Calculated properties

BaAgF5 (P-1) was studied in vdW-DF2 (remark: doubtful: it includes the strain energy of another functional's geometry), where its ΔEf equals -2.54 eV/atom. Within r²SCAN+D4, a (01-12)-oriented surface of Ag₂HfBr₆ (R-3, no. 148) is found to have a surface energy per unit area of 0.16 J/m2. Within r²SCAN, YCuSe2 (P3m1) is found to have a Kurtz–Perry effective second-harmonic generation coefficient dKP of 24.6 pm/V, a maximum SHG coefficient d for parallel pump and harmonic polarizations of 52.3 pm/V and a Miller coefficient of 0.057 pm/V. Ru₂TiSi (P4/mmm, no. 123) was studied in r²SCAN, where its main component Vzz of the EFG tensor at Ru equals -3.48 ×10²¹ V/m², its EFG asymmetry (Ru) equals 0.54, its abs(CQ) for Ru equals 38.7 MHz, its highest Ru NQR frequency equals 11.1 MHz, its main component Vzz of the EFG tensor at Ti equals -2.15 ×10²¹ V/m² and its EFG asymmetry (Ti) equals 0.00. Hf₂Ta₂C₃ (C2/m, no. 12) was studied in r²SCAN, where its interband ε2 at 3 eV equals 12 and its interband ε2 at 5 eV equals 9.8. NdPdCd₂ (Cmcm, no. 63) was studied in r²SCAN, where its volume-normalised absorption cross-section of a small spherical particle in water over 400–700 nm equals 16 μm²/μm³ and its volume-normalised absorption cross-section of a small spherical particle in water over 700–1350 nm equals 6.3 μm²/μm³. TlFeW₂O₈ (P-3m1, no. 164) was studied in r²SCAN+U, where its dNN(W–O) equals 1.74 Å, its dNN(Fe–O) equals 2.00 Å and its dNN(Tl–O) equals 2.97 Å. Within PET-MAD, harmonic, on a structure that the potential relaxed and DFT didn't, Ga6Se (Pmna) is found to have a MLIP-predicted lowest ω_opt(Γ) (< 0 if imaginary) of 40 cm-1, a highest Γ-point phonon frequency without LO-TO splitting (machine-learning potential) of 308 cm-1, a lowest cell-doubling zone-boundary phonon frequency (MLIP, imaginary modes shown as negative) of 15 cm-1, a frequency of the most unstable phonon mode with a machine-learned interatomic potential (negative, or 0 if all modes are stable) of 0 cm-1, a highest phonon wavenumber calculated with a machine-learning force field of 313 cm-1 and an average phonon frequency from a machine-learning interatomic potential of 149 cm-1. TlUV₂O₈ (P-3m1, no. 164) was studied in r²SCAN+U, where its splitting between the top valence band and the next same-spin band equals 1.00 eV and its energy separation between the spin-up and spin-down valence-band maxima equals 1.04 eV. bismuth selenide iodide (BiSeI) (Pnma, no. 62) (temp. 600 K) was studied in r²SCAN+rVV10, where its phonon frequency below which 50% of the heat is carried for a grain size of 100 nm equals 30 cm-1 and its phonon frequency below which 90% of the heat is carried for a grain size of 100 nm equals 84 cm-1. Within r²SCAN, Pd₅AgSi (P4/mmm, no. 123) is found to have a mean atomic volume of 15.4 A^3/atom. calcite-type magnesium carbonate was studied in r²SCAN, where its G-modulus equals 71.7 GPa, its modulus of elasticity equals 179 GPa, its transverse contraction ratio equals 0.25, its density ρ equals 3.02 g/cm3, its bulk modulus B equals 113 GPa and its universal elastic anisotropy index equals 0.73. In the lab, MgCO3 (R-3c) shows a shear modulus of 68 GPa (magnesite), a Young's modulus of 169.7 GPa (magnesite), a Poisson's ratio of 0.247 (magnesite), a density of 3 g/cm³ (magnesite) and a bulk modulus of 117 GPa.